Calculated properties

Fe2SbSe3 in Pm | r2SCAN meta-GGA | electric field gradient Vzz at Sb 22.7 ×10²¹ V/m² | ηQ(Sb) 0.62 | abs(CQ) for Sb 297 MHz | highest zero-field quadrupole resonance frequency of the Sb nuclei 83.9 MHz
Ag2HgSnTe3S in Cm, La on Hg's site, in the growth that favours it most | r2SCAN+rVV10 with HSE06 band edges | E_f(q = +1, EF = E_VBM) 1.71 eV | E_f(q = 0, EF = E_VBM) 2.25 eV | E_f(q = -1, EF = E_VBM) 3.38 eV
TaMnIrAl in F4̄3m, uniaxial strain ε = +0.75% along [111] | r2SCAN meta-GGA | frequency of the lowest Γ-point optical mode (negative values denote imaginary frequencies) 170.7 cm⁻¹
ordered MgZn₀.₅Cd₀.₅PtO₄ in Imm2 | SevenNet-l3i5 (machine-learned potential) | frequency of the lowest Γ-point optical mode (negative values denote imaginary frequencies) 105.7 cm⁻¹
In₂S₅ in C2/c | HSE06 hybrid DFT | calculated direct gap Eg^dir 1.92 eV | calculated energy gap including spin-orbit interaction 1.92 eV
RbAlH₂ in Pnma | r2SCAN meta-GGA | electric field gradient Vzz at Rb 2.53 ×10²¹ V/m² | ηQ(Rb) 0.04 | abs(CQ) for Rb 8.18 MHz | highest zero-field quadrupole resonance frequency of the Rb nuclei 4.09 MHz | electric field gradient Vzz at Al 2.16 ×10²¹ V/m² | ηQ(Al) 0.49
ordered CuIn₀.₅Al₀.₅Se₂ in I4̄, self-localized electron | r2SCAN meta-GGA (remark: no self-trapped carrier was found) | self-trapping energy EST 0.00 eV
δ-Pd₂Al₃, T = 300 K | r2SCAN meta-GGA | cubic anharmonicity of the forces at classical thermal amplitudes as a percentage of the harmonic term 18 | % of heat-carrying phonon scattering from 4ph processes 4 | percentage of κ_lat carried by phonon coherences 1
Ca₂NiCuSn₄ in Amm2 | r2SCAN meta-GGA | C44 11.5 GPa | C55 36.9 GPa | C66 31.9 GPa
orthorhombic ZnSiN₂ in Pna2₁ | r2SCAN+D3(BJ)-ATM (remark: without LO-TO splitting) | highest-frequency Γ mode without LO–TO splitting 953 cm⁻¹
Rb₃Mn₂Cl₇ in I4/mmm, (1 0 1) surface plane, terminated by half a plane of Cl, with MnCl, Cl and Rb beneath, from the bulk band edges | r2SCAN+U+rVV10 | valence band maximum below the vacuum level 6.63 eV
Pt15RuSe16 in Fmmm | r2SCAN meta-GGA | magnetic moment 0.00 μB per atom
Pd₃Au in I4/mmm, biaxial ε∥ = -1.5%, (100) plane | LDA (VWN) | calculated band gap Eg 0.00 eV
SrCd₂MnF₈ in I4̄ | r2SCAN+U | ab-plane effective electron mass 0.50 m_e | electron effective mass along the c axis 0.48 m_e
Gd3(SeO3)4F in P63mc | r2SCAN and HSE06 (remark: has imaginary modes) | electronic contribution to the dielectric constant 2.94 | ionic dielectric constant 4.60 | refraction index 1.72 | double refraction 0.017 | normal-incidence reflectance below the band gap 0.069 | optical polarizability 30.8 Å³ per formula unit
TlAlBr₄ in P2/c | r2SCAN meta-GGA | non-SOC r2SCAN band gap 4.48 eV
ordered Mg₀.₅Zn₀.₅Se in R3m | MACE-MPA-0 (machine-learned potential) | G_VRH 20.79 GPa | Young's modulus E in the Hill approximation 54.88 GPa | stiffness matrix element C11 84.88 GPa | stiffness matrix element C12 37.37 GPa | stiffness matrix element C13 30.26 GPa | stiffness matrix element C33 92.24 GPa
Y5CS4 in I4/mmm | r2SCAN meta-GGA | abs. cross section per particle volume (small sphere in water, 400–700 nm) 29 μm²/μm³ | abs. cross section per particle volume (small sphere in water, 700–1350 nm) 18 μm²/μm³
Pu(IO₃)₄ in P4₂/n | r2SCAN+rVV10 | Pu spin moment magnitude (with SOC) 3.48 μB | total spin moment (SOC included) 3.85 μB per formula unit
HgGa2Se2 in R-3m | r2SCAN+rVV10 (remark: without LO-TO splitting) | highest-frequency Γ mode without LO–TO splitting 311 cm⁻¹
RbEuSiS₄ in P2₁2₁2₁ | r2SCAN+rVV10 | square root of the a-axis mean-square displacement of Si at 298 K 0.103 Å | root-mean-square displacement of silicon atoms along b at 298 K 0.104 Å | rms displacement of Si along c at 298 K 0.110 Å | square root of the a-axis mean-square displacement of S at 298 K 0.119 Å | root-mean-square displacement of sulfur atoms along b at 298 K 0.121 Å | rms displacement of S along c at 298 K 0.121 Å
romarchite (SnO), gallium replacing tin neighboring a vacant oxygen site | HSE06 hybrid DFT (remark: shallow levels aren't counted) | highest stable q 1 e | lowest stable net charge -1 e
ordered Zr₀.₂Ti₀.₈ in I4/m, (0 0 1) surface plane, thickness t = 8.3 Å | HSEsol (remark: doubtful: it includes the strain energy of another functional's geometry) | surface energy per unit area 1.83 J/m²
MnN₂F₄ in C2/m | r2SCAN+U+rVV10 | hydrostatic pressure coefficient of the energy gap 18.1 meV/GPa | calculated slope of Eg versus the natural logarithm of volume -0.21 eV | calculated hydrostatic deformation potential of the lowest direct gap (dE/d ln V) -0.04 eV | logarithmic volume derivative of the magnetic moment 0.03 | bulk modulus B 11.6 GPa
Cs2RbKF4 in P2/m | r2SCAN meta-GGA | convex hull distance ΔE_hull 17 meV per atom | energy of cohesion 3.67 eV atom⁻¹ | volumetric mass density 4.08 g/cm³
Rb₂LiAsF₆ in Fm3̄m | r2SCAN meta-GGA (remark: doubtful: two programs disagree under PBEsol) | frequency of the lowest Γ-point optical mode (negative values denote imaginary frequencies) -137.3 cm⁻¹
Yb(H₂PO₂)₃ in C2/m | r2SCAN+rVV10 | formation energy -1.54 eV atom⁻¹
4H-SiC, fluorine interstitial neighboring a fluorine interstitial | HSE06 hybrid DFT | binding energy of the complex for EF at midgap (isolated defects minus complex) 0.44 eV | binding energy of the complex for EF at the CBM (isolated defects minus complex) -0.43 eV | binding energy of the complex for neutral defects (isolated defects minus complex) 3.58 eV
CrFeB in P6̄2m | r2SCAN meta-GGA | calculated band gap Eg 0.00 eV
BaSc₂F₈ in C2 | r2SCAN meta-GGA | maximum thickness-shear electromechanical coupling coefficient k² 11.0 % | highest transverse thin-film piezoelectric coefficient e31,f 0.67 C/m² | energy harvesting figure of merit in the optimum orientation 5.8 GPa
MgMoRu₂ in P4/mmm | r2SCAN meta-GGA | electric field gradient Vzz at Mg 0.08 ×10²¹ V/m² | ηQ(Mg) 0.00 | abs(CQ) for Mg 0.396 MHz | highest zero-field quadrupole resonance frequency of the Mg nuclei 0.119 MHz | electric field gradient Vzz at Mo 1.57 ×10²¹ V/m² | ηQ(Mo) 0.00
ordered YAgTe₀.₅Se₁.₅ in Cm, p-type carriers | r2SCAN + SOC | max. power factor/τ (T = 300 K) 4.4 ×10¹⁰ W/(m K² s) | max. power factor/τ (T = 600 K) 16 ×10¹⁰ W/(m K² s) | max. power factor/τ (T = 900 K) 31 ×10¹⁰ W/(m K² s)